| Crystal | Symmetry | Theory | Averaged LO-phonon energy E_LO [meV] |
|---|---|---|---|
| hexagonal AgCaSb | P63mc | r2SCAN+rVV10 and r2SCAN | 21 |